DFT results

Crystal	Symmetry	Theory	Remark	Result
rhombohedral In3GaS4	R3m, no. 160	r2SCAN+D3(BJ)	-	lowest optical phonon frequency at Γ (imaginary shown as negative) 20.92 1/cm
tetragonal SrZnSi2N4	I-4, no. 82	vdW-DF	-	m_h* (harmonic average over directions) 1.711 m_e
grossite CaAl4O7 (11-1)/monoclinic BaTi2O5 (001) heterointerface	-	r2SCAN+rVV10 with HSE06 band edges	-	valence band step from BaTi2O5 to CaAl4O7 -0.524 eV; conduction band step from BaTi2O5 to CaAl4O7 1.79 eV
cubic FeNiP6	Pn-3, no. 201	r2SCAN	-	ΔE_f -0.41 eV/atom
cubic Ag4InSn	F-43m, no. 216	r2SCAN	metallic, and in good metals electrons carry most of the heat	B/G ratio 3.38; speed of longitudinal sound waves 3.47 km/s; transverse sound velocity 1.60 km/s; average sound speed v_avg 1.80 km/s; Debye temperature T_D 197 K; theoretical minimum κ_L 0.50 W/m-K
triclinic WSb2Se5	P1, no. 1	r2SCAN+rVV10	-	average volume per atom 27.3 Å³/atom
orthorhombic Zn2Ga10Sn	Fmmm, no. 69	r2SCAN	-	DOS(E_F) (with SOC) 0.37 per eV per atom
tetragonal CaPdAl5	P4/mmm, no. 123	r2SCAN	-	main component V_zz of the EFG tensor at Ca 0.47 ×10²¹ V/m²; EFG asymmetry (Ca) 0.00; magnitude of C_Q(Ca) 0.463 MHz; maximum calcium nuclear quadrupole resonance (NQR) frequency 0.099 MHz
tetragonal Fe2B (211)/orthorhombic BaB2Se6 (001)	-	r2SCAN+rVV10	-	shortest interatomic distance across the interface 2.05 angstrom; dipole-induced potential shift at the interface 0.22 eV
tetragonal Cs2Cd2Br5Cl	I4/mmm, no. 139	PBEsol	doubtful	m_h* (harmonic average over directions) 0.461 m_e
monoclinic Na3Sm2YS6	C2/m, no. 12	r2SCAN	-	a-axis electron effective mass 0.50 m_e; electron effective mass along the b axis 0.50 m_e; conduction-band effective mass normal to the (001) plane 0.71 m_e
triclinic C19H17ClO2	P-1, no. 2	r2SCAN+rVV10	-	main component V_zz of the EFG tensor at Cl 36.0 ×10²¹ V/m²; EFG asymmetry (Cl) 0.02; magnitude of C_Q(Cl) 71.2 MHz; maximum chlorine nuclear quadrupole resonance (NQR) frequency 35.6 MHz